{"compound": "TiRhSi", "space_group": "Pnma", "method": "r²SCAN", "field gradient Vzz (Ti) [×10²¹ V/m²]": -1.69, "field gradient's asymmetry (Ti)": 0.23, "quadrupole coupling size (Ti) [MHz]": 10.1, "highest NQR line (Ti) [MHz]": 2.15, "field gradient Vzz (Rh) [×10²¹ V/m²]": -2.38, "field gradient's asymmetry (Rh)": 0.68}
{"compound": "Au2(Se2O5)(SeO3)2", "space_group": "C2/c", "method": "r²SCAN", "electron Frohlich coupling": 2.38, "electron polaron binding [meV]": 115, "mean longitudinal polar phonon [meV]": 47}
{"compound": "Sc₃Co₄Si₄", "space_group": "Immm", "method": "r²SCAN", "formation energy [eV/atom]": -0.69}
{"compound": "La₅P₄Te", "space_group": "Immm", "method": "r2SCAN+rVV10", "volume [Å³/atom]": 28.8}
{"compound": "BaCaPd₂Al₄", "space_group": "Amm2", "method": "r²SCAN", "states at the Fermi level [per eV per atom]": 0.36}
{"compound": "Ba2GeN2", "space_group": "Cmce", "method": "r²SCAN", "interband ε2 (3 eV)": 4.9, "interband ε2 (5 eV)": 4.7}
{"compound": "Sn₂Sb₂Te₄S", "space_group": "P-3m1", "method": "HSE06", "formation energy [eV/atom]": -0.20}
{"compound": "LuPtSn", "space_group": "P-62m", "method": "r²SCAN", "shear modulus [GPa]": 62, "Young's modulus [GPa]": 159}
{"compound": "SrGa₂SiO₆", "space_group": "C2/c", "system": "electrons in the conduction band", "method": "r2SCAN + SOC", "Seebeck coefficient at 600 K (doping 1e+18 per cm³) [μV/K]": -477, "Seebeck coefficient at 600 K (doping 1e+19 per cm³) [μV/K]": -282, "Seebeck coefficient at 600 K (doping 1e+20 per cm³) [μV/K]": -113}
{"compound": "orthorhombic CuTe (001)/tetragonal Ga₂AsP (100) [zincblende (110)] interface", "method": "r2SCAN+rVV10", "remark": "this method failed a lab check: work of separation", "work of separation [J/m²]": 0.307}
{"compound": "TaRhNi", "space_group": "P6₃/mmc", "method": "r²SCAN", "formation energy [eV/atom]": -0.44}
{"compound": "Ti₅AlPb₂", "space_group": "I4/mcm", "method": "r²SCAN", "states at Fermi level with spin-orbit coupling [per eV per atom]": 0.79}
{"compound": "YSc3In2N6", "space_group": "Amm2", "method": "HSE06", "calculated smallest direct gap [eV]": 2.041}
{"compound": "K₆MgH₈", "space_group": "Fm-3m", "method": "HSE06", "calculated least direct gap [eV]": 3.70, "calculated band gap with spin-orbit coupling [eV]": 3.35}
{"compound": "SrY₃Ir", "space_group": "P2₁/m", "method": "r²SCAN", "field gradient Vzz (Sr) [×10²¹ V/m²]": -3.93, "quadrupole coupling size (Sr) [MHz]": 29.0, "highest NQR line (Sr) [MHz]": 4.79}
{"compound": "Rb₂CuHgF₆", "space_group": "I4/mmm", "method": "r2SCAN shifted to the HSE06 gap", "onset of direct absorption at 1 per μm [eV]": 3.66, "calculated onset above band gap [eV]": 0.05, "onset of direct absorption at 10 per μm [eV]": 3.77, "direct absorption at 589 nm [per μm]": 0.00, "efficiency of an ideal solar cell 0.5 μm thick by direct absorption [%]": 0.7}
{"compound": "CsRb₂NaRu₂O₈", "space_group": "P-3m1", "method": "r²SCAN", "density [g/cm³]": 4.19, "energy above competing phases [meV/atom]": -2, "cohesive energy [eV/atom]": 4.23}
{"compound": "C₁₂H₁₁BrN₂O₂", "space_group": "P-1", "method": "r2SCAN+rVV10", "calculated band gap [eV]": 2.69}
{"compound": "C4H4I2HgN2", "space_group": "C2/c", "method": "r2SCAN+D3(BJ)", "density [g/cm³]": 4.068, "mean distance to the nearest neighbour [Å]": 1.494, "lattice constant a [Å]": 10.57, "lattice constant b [Å]": 13.82, "lattice constant c [Å]": 7.811, "β of the conventional cell [°]": 130.1}
{"compound": "Ga₂Al₂N₃P", "space_group": "P3m1", "system": "-0.8% isotropic strain within the (0001) plane", "method": "PET-OMat-S (machine-learned potential)", "lowest optical phonon at the zone centre (negative if imaginary) [cm⁻¹]": 80.72}
{"compound": "Ca₂BN₂Cl", "space_group": "Pnma", "system": "electrons in the conduction band", "method": "r2SCAN + SOC", "Seebeck coefficient at 900 K (doping 1e+18 per cm³) [μV/K]": -556, "Seebeck coefficient at 900 K (doping 1e+19 per cm³) [μV/K]": -361, "Seebeck coefficient at 900 K (doping 1e+20 per cm³) [μV/K]": -186, "Seebeck coefficient at 900 K (doping 1e+21 per cm³) [μV/K]": -103}
{"compound": "α-MgCl₂", "system": "hole transport", "method": "r2SCAN + SOC", "Seebeck coefficient at 300 K (doping 1e+18 per cm³) [μV/K]": 621, "Seebeck coefficient at 300 K (doping 1e+19 per cm³) [μV/K]": 423, "Seebeck coefficient at 300 K (doping 1e+20 per cm³) [μV/K]": 230, "Seebeck coefficient at 300 K (doping 1e+21 per cm³) [μV/K]": 78}
{"compound": "Bi₆ZnO₇(PO₄)₂", "space_group": "C2", "system": "Cl on the O site, 4c position, (x, y, z) = (0.07, 0.91, 0.71)", "method": "r2SCAN with HSE06 band edges", "remark": "further charges may be stable", "unpaired electrons (charge +1)": 0.00, "unpaired electrons (charge 0)": 1}
{"compound": "NbTaV", "space_group": "Imma", "system": "applied [100]–[001] shear of +1.5%", "method": "SevenNet-l3i5 (machine-learned potential)", "lowest optical phonon at the zone centre (negative if imaginary) [cm⁻¹]": 74.11}
{"compound": "YMg₈Ag₄", "space_group": "I4/mmm", "method": "r²SCAN", "mean Bader basin volume (Y) [Å³]": 20.9, "mean Bader basin volume (Mg) [Å³]": 10.5, "mean Bader basin volume (Ag) [Å³]": 40.7}
{"compound": "β-WB", "system": "+2.4% strain along the [010] axis, no transverse cell relaxation", "method": "PET-OMat-S (machine-learned potential)", "lowest optical phonon at the zone centre (negative if imaginary) [cm⁻¹]": 140.5}
{"compound": "Ba₃Cu₂RuO₉", "space_group": "P-3m1", "method": "r²SCAN", "volume [Å³/atom]": 12.7}
{"compound": "SrIn₂Se₄", "space_group": "I422", "method": "optB88-vdW", "lowest optical phonon at the zone centre (negative if imaginary) [cm⁻¹]": 41.86}
{"compound": "YAg3P2S8", "space_group": "C2/c", "method": "r²SCAN", "static dielectric constant": 10.0}
{"compound": "SrCu(TeO₃)₂", "space_group": "C2/c", "method": "r²SCAN", "electron density of states mass [m_e]": 23, "effective density of conduction states at 300 K [per cm³]": 2.7e+21, "distance to the next conduction band of its spin [eV]": 0.00, "hole density of states mass [m_e]": 16, "effective density of valence states at 300 K [per cm³]": 1.6e+21, "distance to the next valence band of its spin [eV]": 0.00}
{"compound": "Ga₂AsP", "space_group": "Pca2₁", "system": "(2,2) superlattice", "method": "r²SCAN", "volume [Å³/atom]": 21.4}
{"compound": "Ge₄Se₅S", "space_group": "C2/m", "method": "HSE06", "calculated band gap [eV]": 0.00}